First-principles data

Compound	Symmetry	Case	Theory	Remark	Result
intermetallic Ba$_{3}$Sr$_{3}$InGa$_{2}$	P$\bar{6}$2m, no. 189	-	DFT (r2SCAN)	-	ρ 4.22 g cm⁻³
intermetallic V$_{6}$Mo$_{5}$Al	Immm, no. 71	-	DFT (r2SCAN)	-	ρ 7.87 g cm⁻³; decomposition energy (negative if stable) 15 meV/atom; atomisation energy per atom 5.13 eV atom⁻¹; density of states at the Fermi energy 0.69 per eV per atom
Al$_{2}$Te$_{3}$O$_{9}$	P6$_{3}$/m, no. 176	-	DFT (r2SCAN)	-	ρ 3.77 g cm⁻³; decomposition energy (negative if stable) -1 meV/atom; atomisation energy per atom 4.70 eV atom⁻¹
indium molybdenum nitride InMo$_{3}$N$_{5}$	P$\bar{6}$2m, no. 189	-	DFT (r2SCAN)	-	ρ 7.38 g cm⁻³; decomposition energy (negative if stable) 82 meV/atom; atomisation energy per atom 5.18 eV atom⁻¹; density of states at the Fermi energy 0.22 per eV per atom
amorphous GeSbTeSe (atomic ratio Ge:Sb:Te:Se = 5:17:32:46)	-	-	r²SCAN+rVV10	a learned potential made the glass	mass density 5.18 g cm⁻³
amorphous AsSbSe (atomic ratio As:Sb:Se = 35:30:35)	-	-	r²SCAN+rVV10	a learned potential made the glass	mass density 5.245 g cm⁻³; E 24.406 GPa; average number of nearest neighbors per atom 2.707; mean bond length 2.607 Å; ΔE$_{form}$ -0.032 eV atom⁻¹
W$_{2}$Fe$_{4}$MgBa$_{5}$KRbO$_{19}$	P6$_{3}$mc, no. 186	-	DFT (r2SCAN)	-	ρ 5.74 g cm⁻³; decomposition energy (negative if stable) 20 meV/atom; atomisation energy per atom 5.60 eV atom⁻¹
potassium barium bismuth iodide KBa$_{2}$BiI$_{2}$	P$\bar{3}$m1, no. 164	-	r²SCAN+rVV10	-	ρ 4.75 g cm⁻³; decomposition energy (negative if stable) 1 meV/atom; atomisation energy per atom 3.42 eV atom⁻¹
CdH$_{2}$F$_{4}$	Fddd, no. 70	-	hybrid DFT (HSE06)	-	ρ 4.284 g cm⁻³; average nearest-neighbour interatomic distance 1.307 Å; unit-cell parameter a 5.554 Å; average distance from the Cd site to its 8 nearest neighbors 2.350 Å
calcium lanthanum platinum phosphide CaLaPt$_{2}$P$_{2}$	P$\bar{6}$m2, no. 187	-	DFT (r2SCAN)	-	ρ 8.51 g cm⁻³; decomposition energy (negative if stable) 8 meV/atom; atomisation energy per atom 5.44 eV atom⁻¹; density of states at the Fermi energy 0.27 per eV per atom
barium iron platinum oxide Ba$_{2}$FePtO$_{6}$	Fm$\bar{3}$m, no. 225	under biaxial strain of +0.8% in the (110) plane	DFT (r2SCAN)	-	ρ 7.834 g cm⁻³; average nearest-neighbour interatomic distance 2.177 Å; shortest bond length from O to its first coordination sphere 2.012 Å; largest O–ligand distance in the first coordination shell 2.040 Å; perpendicular strain ε$_{⊥}$ along the (110) normal -0.587 %
HgNa$_{2}$SiO$_{4}$	Pc, no. 7	-	DFT (r2SCAN)	-	ρ 5.04 g cm⁻³; decomposition energy (negative if stable) 42 meV/atom; atomisation energy per atom 4.30 eV atom⁻¹
intermetallic PrCuSn$_{2}$	Cmcm, no. 63	-	DFT (r2SCAN)	-	ρ 7.68 g cm⁻³
intermetallic FeCo$_{6}$Al$_{5}$	P$\bar{3}$m1, no. 164	-	DFT (r2SCAN)	-	ρ 6.62 g cm⁻³; decomposition energy (negative if stable) 20 meV/atom; atomisation energy per atom 4.72 eV atom⁻¹; density of states at the Fermi energy 0.35 per eV per atom
In$_{3}$AgSb$_{2}$Te$_{2}$	P$\bar{4}$m2, no. 115	-	r²SCAN+rVV10	-	ρ 5.78 g cm⁻³; decomposition energy (negative if stable) 12 meV/atom; atomisation energy per atom 2.95 eV atom⁻¹
K3TaSe4	Pmn21	-	r²SCAN+rVV10	-	ρ 3.39 g cm⁻³; decomposition energy (negative if stable) 88 meV/atom; atomisation energy per atom 3.96 eV atom⁻¹
C$_{14}$H$_{12}$InN$_{5}$O$_{8}$	Aea2, no. 41	-	r²SCAN+rVV10	-	ρ 1.96 g cm⁻³
amorphous Al–Ta–O (17.1 at.% Al, 16.4 at.% Ta and 66.6 at.% O)	-	-	r²SCAN+rVV10	a learned potential made the glass	mass density 5.84 g cm⁻³
amorphous Hf–Si–O–N (29.7 at.% Hf, 4.4 at.% Si, 61.3 at.% O and 4.6 at.% N)	-	-	r²SCAN+rVV10	a learned potential made the glass	mass density 8.72 g cm⁻³
Sb$_{11}$S$_{18}$	P1, no. 1	-	r²SCAN+rVV10	-	ρ 4.32 g cm⁻³; decomposition energy (negative if stable) 84 meV/atom; atomisation energy per atom 3.19 eV atom⁻¹; density of states at the Fermi energy 0.20 per eV per atom
tantalum cobalt germanide TaCo$_{4}$Ge$_{4}$	C2/m, no. 12	-	DFT (r2SCAN)	-	ρ 9.92 g cm⁻³; decomposition energy (negative if stable) 337 meV/atom; atomisation energy per atom 4.60 eV atom⁻¹; density of states at the Fermi energy 0.49 per eV per atom
amorphous NiMoB (atomic ratio Ni:Mo:B = 82:6:12)	-	-	DFT (r2SCAN)	a learned potential made the glass	mass density 8.856 g cm⁻³; average number of nearest neighbors per atom 12.1; mean bond length 2.431 Å; ΔE$_{form}$ 0.0274 eV atom⁻¹
amorphous Hf–Y–Al–La–O (17.5 at.% Hf, 7.3 at.% Y, 6.2 at.% Al, 5.5 at.% La and 63.5 at.% O)	-	-	r²SCAN+rVV10	a learned potential made the glass	mass density 7.30 g cm⁻³
amorphous GeSeS (atomic ratio Ge:Se:S = 28:37:35)	-	-	r²SCAN+rVV10	a learned potential made the glass	mass density 3.38 g cm⁻³